Simulation summary

Within hybrid DFT (HSE06), orthorhombic W<sub>3</sub>Sc<sub>2</sub>O<sub>12</sub> is found to have a cell volume of 1267 Å³ and a number of atoms in the cell of 68.